{"compound": "orthorhombic K4Na3LiS2Se2", "space_group": "Fmm2", "method": "DFT (r2SCAN)", "conventional cell volume [Å³]": 1262, "number of atoms in the cell": 48}
{"compound": "ZrGeS2Se2", "space_group": "P-3m1", "method": "rVV10", "unit cell volume (Z = 1) [Å³]": 141.2, "volume per atom [Å³]": 23.53}
{"compound": "orthorhombic Mg2AgCl5", "space_group": "Cmcm", "method": "hybrid DFT (HSE06)", "unit-cell volume [Å³]": 747.9, "number of formula units Z": 4, "volume per atom [Å³]": 23.37}
{"compound": "tetragonal AgCuAl", "space_group": "I4mm", "method": "PET-OMAD-S (machine-learned potential)", "unit cell volume (6 atoms) [Å³]": 84.65, "volume per atom [Å³]": 14.11}
{"compound": "monoclinic Sn(CO3)2", "space_group": "P21/c", "method": "DFT (r2SCAN)", "volume of the conventional unit cell (Z = 2) [Å³]": 203.4}
{"compound": "PbTi8Si15O48", "space_group": "P1", "method": "r2SCANh", "cell volume V [Å³]": 846.7, "number of formula units Z": 1}
{"compound": "monoclinic Cd4Ni3O10", "space_group": "P21/c", "method": "DFT (r2SCAN)", "unit-cell volume (34 atoms) [Å³]": 375.4}
{"compound": "tetragonal Ti4NiCu3", "space_group": "P4mm", "method": "SevenNet-0 (machine-learned potential)", "cell volume (8 atoms) [Å³]": 114.2}
{"compound": "orthorhombic Au4AgIn2Sn", "space_group": "Pmm2", "method": "DFT (r2SCAN)", "unit cell volume (8 atoms) [Å³]": 165.8}
{"compound": "monoclinic CdHg5S2Se2Te2", "space_group": "C2", "method": "DFT (PBEsol)", "remark": "doubtful: it relaxed to a cell whose proportions differ from the given one's by over 8%", "cell volume (24 atoms) [Å³]": 706.5}
{"compound": "orthorhombic Sc5Sb4Te", "space_group": "Immm", "method": "r2SCAN+rVV10", "unit cell volume (20 atoms) [Å³]": 502.8}
{"compound": "rhombohedral TiWN2", "space_group": "R-3m", "method": "DFT (PBEsol)", "conventional cell volume (hexagonal axes, 12 atoms) [Å³]": 115.3, "volume per atom [Å³]": 9.609}
{"compound": "Li4CaN2", "space_group": "I41/amd", "method": "PET-OMAD-S (machine-learned potential)", "volume of the conventional unit cell (28 atoms) [Å³]": 352.8, "volume per atom [Å³]": 12.60}
{"compound": "YPtBi", "space_group": "F-43m", "method": "r2SCAN+rVV10", "cell volume [Å³]": 297.4, "number of formula units Z": 4}
{"compound": "trigonal Rh2In3", "space_group": "P-3m1", "method": "MACE-MPA-0 (machine-learned potential)", "unit cell volume [Å³]": 99.62, "number of formula units Z": 1}
{"compound": "monoclinic KRb2Ag3O6", "space_group": "P2/m", "method": "r2SCAN-L", "unit cell volume [Å³]": 202.7, "number of atoms in the cell": 12}
{"compound": "In2Al2PAs3", "space_group": "Fmm2", "method": "DFT (PBEsol)", "volume of the unit cell [Å³]": 788.4, "number of formula units Z": 4}
{"compound": "tetragonal HfSi3O8", "space_group": "P-4m2", "method": "SevenNet-0 (machine-learned potential)", "unit cell volume [Å³]": 241.5, "number of formula units Z": 1}
{"compound": "trigonal Sn2MoS2Se4", "space_group": "P3m1", "method": "rev-vdW-DF2", "volume of the unit cell (Z = 1) [Å³]": 207.7}
{"compound": "V2Mn", "space_group": "I4/mmm", "method": "r2SCAN+rVV10", "unit-cell volume (6 atoms) [Å³]": 72.40}
{"compound": "tetragonal TiTa", "space_group": "P4/mmm", "method": "SCAN", "unit-cell volume [Å³]": 34.79, "number of atoms in the cell": 2}
{"compound": "rhombohedral RbSrI3", "space_group": "R-3c", "method": "r2SCAN+rVV10", "cell volume V (hexagonal axes) [Å³]": 1441, "number of atoms in the cell": 30, "volume per atom [Å³]": 48.03}
{"compound": "WMoPt2", "space_group": "P4/mmm", "method": "DFT (r2SCAN)", "cell volume [Å³]": 60.94, "number of atoms in the cell": 4}
{"compound": "orthorhombic Ta2VSi6", "space_group": "C222", "method": "PET-MAD-S 1.6 (machine-learned potential)", "volume of the unit cell [Å³]": 246.0, "number of atoms in the cell": 18}
{"compound": "KPa2S5", "space_group": "Immm", "method": "r2SCAN+rVV10", "cell volume (Z = 2) [Å³]": 396.8}
{"compound": "cubic MoPbO4", "space_group": "P213", "method": "PET-OMAD-S (machine-learned potential)", "unit cell volume [Å³]": 395.2, "number of formula units Z": 4}
{"compound": "tetragonal Cu3Al", "space_group": "P4/mmm", "method": "DFT (r2SCAN)", "unit cell volume [Å³]": 48.32, "number of atoms in the cell": 4, "volume per atom [Å³]": 12.08}
{"compound": "hexagonal TiNbC2", "space_group": "P-6m2", "method": "MACE-MPA-0 (machine-learned potential)", "unit cell volume [Å³]": 51.30, "number of atoms in the cell": 4, "volume per atom [Å³]": 12.82}
{"compound": "cubic SiTe2", "space_group": "Pa-3", "method": "rVV10", "unit cell volume [Å³]": 356.6, "number of formula units Z": 4}
{"compound": "PtCuTe4", "space_group": "P2/m", "method": "PET-OMat-S (machine-learned potential)", "cell volume V (6 atoms) [Å³]": 150.3}
{"compound": "hexagonal Ti4AlSiC2", "space_group": "P-6m2", "method": "MACE-MPA-0 (machine-learned potential)", "unit cell volume [Å³]": 107.2, "number of atoms in the cell": 8, "volume per atom [Å³]": 13.39}
{"compound": "Co4Ge6SnSi", "space_group": "Cm", "method": "DFT (PBEsol)", "unit cell volume [Å³]": 345.0, "number of atoms in the cell": 24}